Computed values

crystal; symmetry; method; magnetization allowing for noncollinear spins [T]; energy of the FM state above the lowest magnetic order (collinear or noncollinear) [meV per magnetic atom]
Mn3Al2Ge; Cmmm; r2SCAN meta-GGA; 0.00; 111